Simulation summary

With r2SCAN meta-GGA, we obtain for Y4SiSe2S (space group P2/m) an E_hull of 6 meV/atom, an energy of cohesion of 5.53 eV atom⁻¹, a total DOS at the Fermi energy of 0.33 per eV per atom, a bare electronic specific heat coefficient γ of 6.24 mJ/(mol K²) and a volumetric mass density of 5.03 g/cm³.
With r2SCAN meta-GGA, we obtain for VPd8Pt2 (space group C2/m) an E_hull of 31 meV/atom, an energy of cohesion of 4.59 eV atom⁻¹, a total DOS at the Fermi energy of 1.01 per eV per atom, a bare electronic specific heat coefficient γ of 26.2 mJ/(mol K²), a volumetric mass density of 13.21 g/cm³ and a formation energy with SOC of -0.150 eV atom⁻¹.
With r2SCAN meta-GGA, we obtain for La6GaGe2 (space group Immm) an E_hull of 65 meV/atom, an energy of cohesion of 4.41 eV atom⁻¹, a total DOS at the Fermi energy of 0.64 per eV per atom, a bare electronic specific heat coefficient γ of 13.59 mJ/(mol K²) and a volumetric mass density of 6.27 g/cm³.
With PBEsol+DMFT, we obtain for the (001) surface plane of Cr3Mn4 (space group I4/mmm) (t_film = 9.7 Å) a Sommerfeld coefficient γ of 34.503 mJ/(mol K²).
With r2SCAN+rVV10, harmonic, we obtain for Ti3Ru2OsP3 (space group Amm2) an upper edge divided by lower edge of the lowest-frequency gap in the r2SCAN phonon spectrum (set to 1 without a gap) of 1.09, a DFT-r2SCAN zero point energy of 43.6 meV/atom and a phonon entropy at 298 K calculated with r2SCAN of 240.3 J/(mol K).
Calculations on FeV (space group Pm-3m) with PBEsol+DMFT yield a Sommerfeld coefficient γ of 32.14 mJ/(mol K²).
Calculations on YPtAl3 (space group I4mm) with r2SCAN meta-GGA yield an E_hull of 55 meV/atom, an energy of cohesion of 5.01 eV atom⁻¹, a total DOS at the Fermi energy of 0.40 per eV per atom, a bare electronic specific heat coefficient γ of 4.75 mJ/(mol K²), a volumetric mass density of 6.36 g/cm³ and a formation energy with SOC of -0.884 eV atom⁻¹.
Calculations on Pd5B2 (space group C2/c) with r2SCAN meta-GGA yield an E_hull of 8 meV/atom, an energy of cohesion of 4.96 eV atom⁻¹, a total DOS at the Fermi energy of 0.31 per eV per atom, a bare electronic specific heat coefficient γ of 5.18 mJ/(mol K²) and a volumetric mass density of 10.58 g/cm³. When it is measured, the density is 10.684 g/cm³ (X-ray).
Calculations on amorphous Ge49Te28Se23 with r2SCAN+rVV10 (remark: a learned potential made the glass) yield a vibrational entropy (300 K) of 5.18 k_B per atom and a zero-point vibrational energy of 23.3 meV/atom.
With PBEsol+DMFT, we obtain for 2H-niobium disulphide (NbS2) (+1% strain applied along the [11-20] axis) a Sommerfeld coefficient γ of 7.887 mJ/(mol K²). When unstrained NbS2 (2H, P63/mmc) is measured, the Sommerfeld coefficient is 18 mJ/(mol K²) (approximate value).
With r2SCAN meta-GGA, we obtain for LaNi2BiSb (space group P4/nmm) an E_hull of 33 meV/atom, an energy of cohesion of 4.21 eV atom⁻¹, a total DOS at the Fermi energy of 0.48 per eV per atom, a bare electronic specific heat coefficient γ of 5.70 mJ/(mol K²), a volumetric mass density of 9.21 g/cm³ and a formation energy with SOC of -0.578 eV atom⁻¹.
Calculations on Li3MnSb4O12 (space group P1) with r2SCAN+U yield an E_hull of 74 meV/atom, a total DOS at the Fermi energy of 0.07 per eV per atom, a bare electronic specific heat coefficient γ of 3.2 mJ/(mol K²), a volumetric mass density of 5.71 g/cm³ and a formation energy with SOC of -1.823 eV atom⁻¹.
Calculations on NbRhIrZn (space group F-43m) with r2SCAN meta-GGA yield an E_hull of 72 meV/atom, an energy of cohesion of 5.63 eV atom⁻¹, a total DOS at the Fermi energy of 0.62 per eV per atom, a bare electronic specific heat coefficient γ of 5.88 mJ/(mol K²), a volumetric mass density of 12.67 g/cm³ and a formation energy with SOC of -0.508 eV atom⁻¹.
With r2SCAN meta-GGA, we obtain for Ba2MgIrO6 (space group Fm-3m) a vibrational entropy at 50 K of 15 J/(mol K), a vibrational entropy at 100 K of 59 J/(mol K), a vibrational entropy at 200 K of 147 J/(mol K), a vibrational entropy at 298 K of 221 J/(mol K), a vibrational entropy at 600 K of 375 J/(mol K) and a vibrational entropy at 1000 K of 497 J/(mol K).
With r2SCAN meta-GGA, we obtain for Y6Rh2Zn (space group Immm) an E_hull of 18 meV/atom, an energy of cohesion of 4.64 eV atom⁻¹, a total DOS at the Fermi energy of 0.76 per eV per atom, a bare electronic specific heat coefficient γ of 16.11 mJ/(mol K²) and a volumetric mass density of 5.84 g/cm³.
Calculations on Ca2Co4B4ON (space group Cmmm) with PBEsol+DMFT yield a Sommerfeld coefficient γ of 21.71 mJ/(mol K²).
Calculations on Fe2IrB (space group Cmcm) with r2SCAN meta-GGA yield an E_hull of 50 meV/atom, an energy of cohesion of 5.85 eV atom⁻¹, a total DOS at the Fermi energy of 0.45 per eV per atom, a bare electronic specific heat coefficient γ of 4.24 mJ/(mol K²), a volumetric mass density of 12.15 g/cm³ and a formation energy with SOC of -0.181 eV atom⁻¹.
With r2SCAN+rVV10, we obtain for Ag2SbF8 (space group C2/m) an E_hull of 43 meV/atom, an energy of cohesion of 3.43 eV atom⁻¹, a total DOS at the Fermi energy of 0.11 per eV per atom, a bare electronic specific heat coefficient γ of 2.9 mJ/(mol K²), a volumetric mass density of 5.22 g/cm³ and a formation energy with SOC of -1.955 eV atom⁻¹.
Calculations on Ba2AgHfS5 (space group Cmc21) with r2SCAN+rVV10 yield an E_hull of 98 meV/atom, an energy of cohesion of 4.99 eV atom⁻¹, a total DOS at the Fermi energy of 0.29 per eV per atom, a bare electronic specific heat coefficient γ of 6.21 mJ/(mol K²), a volumetric mass density of 5.35 g/cm³ and a formation energy with SOC of -1.690 eV atom⁻¹.
With r2SCAN meta-GGA, we obtain for amorphous Co61Cr26Zr13 (remark: a learned potential made the glass) a vibrational entropy (300 K) of 3.75 k_B per atom and a zero-point vibrational energy of 34.2 meV/atom.
Calculations on Zr2RhZn (space group P4/mmm) with r2SCAN meta-GGA yield an E_hull of 49 meV/atom, an energy of cohesion of 5.12 eV atom⁻¹, a total DOS at the Fermi energy of 0.62 per eV per atom, a bare electronic specific heat coefficient γ of 5.88 mJ/(mol K²) and a volumetric mass density of 8.09 g/cm³.
Calculations on BaPd5As2 (space group Immm) with r2SCAN meta-GGA yield an E_hull of 27 meV/atom, an energy of cohesion of 4.15 eV atom⁻¹, a total DOS at the Fermi energy of 0.66 per eV per atom, a bare electronic specific heat coefficient γ of 12.56 mJ/(mol K²) and a volumetric mass density of 8.98 g/cm³.
With r2SCAN meta-GGA, we obtain for CuBO2 (space group I-42d) an isochoric molar heat capacity at 50 K of 12.0 J/(mol K), an isochoric molar heat capacity at 100 K of 26.0 J/(mol K), an isochoric molar heat capacity at 200 K of 46.8 J/(mol K), an isochoric molar heat capacity at 298 K of 62.8 J/(mol K), an isochoric molar heat capacity at 600 K of 86.0 J/(mol K) and an isochoric molar heat capacity at 1000 K of 94.4 J/(mol K).
With r2SCAN meta-GGA, we obtain for Rh4IrCu (space group C2/m) an E_hull of 47 meV/atom, an energy of cohesion of 5.43 eV atom⁻¹, a total DOS at the Fermi energy of 1.40 per eV per atom, a bare electronic specific heat coefficient γ of 19.80 mJ/(mol K²), a volumetric mass density of 13.65 g/cm³ and a formation energy with SOC of 0.026 eV atom⁻¹.